Formula, Space group, Method, Remark, M_tot per f.u. [μ_B]
MnPd2Pt9, P4/mmm, LDA (VWN), doubtful, 4.10
CsRbLiGaAs2, Cmce, HSE06+D3, -, 0.00
EuCo2P2, I4/mmm, PBE, -, 0.00
AgAsTeO6, P312, r2SCAN, -, 0.00
WCo7, P4/mmm, LDA, another spin order may be lower, 7.61
silver(II) oxide (AgO), Pm-3m, r2SCAN, -, 0.00
MgCoSe2, P-4m2, r2SCAN, -, 0.00
thorium monoantimonide (ThSb), Pm-3m, r²SCAN+rVV10, -, 0.69
VMo3Se6Te2, P3m1, rev-vdW-DF2, another spin order may be lower, 0.80
rhombohedral La2MnNiO6, -, HSE06, -, 5.0
Pt2RuNiSi4, Pm, PBEsol, -, 0.21
CdBiSb, P1, r²SCAN+rVV10, -, 0.00
Co3Zn, P4/mmm, rev-vdW-DF2, -, 4.29
GdV, Cmcm, r2SCAN, -, 8.0
YGa3, Pm-3m, r2SCAN, -, 0.00
Mg2GeSiAs4, I-4, HSEsol, -, 0.00
Sr3Ga2P4, C2/c, r2SCAN, -, 0.00
LaRhGe, P213, r2SCAN, -, 0.00
VSbO4, Pmn21, PBEsol, -, 0.00
Cs2ZnPb, P63/mmc, HSE06, -, 0.00
VZrS3Te, P3m1, BLYP+SOC, another spin order may be lower, 1.12
CrNbVN3, P-6, LAK, another spin order may be lower, 1.42
Rb5Fe2NiO6, I-42d, r2SCAN, another spin order may be lower, 5.00
AuFeOSe, Cmme, PBEsol, -, 0.00